crystal  space group  case  method  remark  result
Fe2CrAl  P4/mmm  -  r2SCAN  -  free-carrier plasma frequency 3.33 eV; rms band velocity at the Fermi level 2.60 ×10⁵ m/s; electrical resistivity times electron MFP 11.9 ×10⁻¹⁶ Ω m²; minimum plasma frequency 3.29 eV; maximum Drude plasma frequency 3.41 eV; ρλ along the most favorable axis 10.6 ×10⁻¹⁶ Ω m²
Ba2LiO2Br  R-3m  using the Sr2LiO2Br cell parameters  r2SCAN+D4  -  lowest optical-branch frequency at the BZ center (negative for an imaginary mode) 44.31 cm^-1; ε∞ (isotropic average) 3.423; orientationally averaged refractive index in the long-wavelength limit 1.850; optical anisotropy Δn (ne − no) -0.146
MgCu2SiSSe3  Cm  biaxially strained by +0.8% in the (001) plane  WC  -  conduction-band effective mass 0.15 m_e
diopside-type CaMgGe2O6  -  -  GW (G0W0 from r2SCAN)  -  calculated bandgap energy 6.31 eV
TiSnO3  P21/m  -  r2SCAN+rVV10  -  specific heat at constant volume at 298 K 0.454 J/g·K
ScMnCu4Ga2  P4/mmm  -  r2SCAN  -  volume-normalized absorption cross section of a small nanosphere in water (400–700 nm) 17 μm²/μm³; volume-normalized absorption cross section of a small nanosphere in water (700–1350 nm) 5.3 μm²/μm³
BaCuZnGa  R3m  -  r2SCAN  -  volume 23.6 Å³/atom
americium antimonide  R-3m  La substituting for Am, 1 of 14 replaced  PBEsol  doubtful  density of states N(E) averaged over approximately EF ± 0.4 eV 2.183 states/eV per atom
Cs2GaVCl6  Fm-3m  -  r2SCAN+U+rVV10 shifted to the HSE06 gap  -  direct absorption coefficient at 589 nm 0.031 per μm; ideal solar cell efficiency for a 0.5 μm thick absorber with direct absorption only 4.7 %
Ca4Ag  I-42d  -  r2SCAN  -  electron population outside the atomic regions per formula unit 0.74
BeTe(110) deposited on AgInS2(110)  -  -  r2SCAN+rVV10  -  reversible work per unit area to separate the interface into two free surfaces 1.27 J/m²; shortest interatomic distance across the interface 2.05 angstrom; interface dipole Δ -0.07 eV
Ba6Sc2Ti4O17  P63/mmc  -  HSE06  -  calculated minimum direct band gap 4.21 eV; calculated energy gap including spin-orbit interaction 4.21 eV
ordered SnTe0.5S1.5  R-3m  -  HSE06  -  ΔEf -0.33 eV/atom
Ca3N  R-3c  -  r2SCAN  -  B0 35 GPa
kesterite Ag2ZnGeS4  I-4  F on S's site, in the growth that favours it most  r2SCAN with HSE06 band edges  -  defect formation enthalpy with the Fermi energy at midgap 1.05 eV
La2B3C2  P2/m  -  r2SCAN  -  B0 88 GPa